First-principles data

K3Fe8F24 (space group Pm-3m, cubic)
functional: r²SCAN+U+rVV10
atomic volume: 14.2 Å^3/atom

PtBr2 (space group R-3m, rhombohedral)
functional: r²SCAN+rVV10
atomic volume: 25.3 Å^3/atom